DFT results

Formula; Method; Remark; Result
AlInP₂(100) [zincblende (110)]/dicalcium silicate (100) heterostructure; r2SCAN+rVV10 with HSE06 band edges; -; "barrier height for holes going from AlInP₂ to Ca₂SiO₄ 1.53 eV; barrier height for electrons going from Ca₂SiO₄ to AlInP₂ -2.22 eV"
gallium phosphide (110)/neodymium aluminate (101̄4) heterostructure; r2SCAN+rVV10 with HSE06 band edges; 4f levels left out; "barrier height for holes going from GaP to NdAlO₃ 3.02 eV; barrier height for electrons going from NdAlO₃ to GaP -0.445 eV"
NaTlO₂(101̄4)/titanium dioxide (100) (P4₂/mnm) heterostructure; r2SCAN+rVV10 with HSE06 band edges; -; "barrier height for holes going from NaTlO₂ to TiO₂ 0.610 eV; barrier height for electrons going from TiO₂ to NaTlO₂ -0.938 eV"
strontium sulfide (100)/AlGaN₂(010) [wurtzite (10-10)] heterostructure; r2SCAN+rVV10 with HSE06 band edges; -; "barrier height for holes going from SrS to AlGaN₂ 0.166 eV; barrier height for electrons going from AlGaN₂ to SrS -0.807 eV"